Calculated properties

MnCo2AuN (P4/mmm) / r²SCAN / field gradient Vzz (Mn): -5.18 ×10²¹ V/m² / field gradient's asymmetry (Mn): 0.00 / quadrupole coupling size (Mn): 41.3 MHz / highest NQR line (Mn): 12.4 MHz / field gradient Vzz (Co): 4.11 ×10²¹ V/m²
spinel cadmium aluminate, P = 4 GPa / MN12-SX / theoretical band gap: 4.70 eV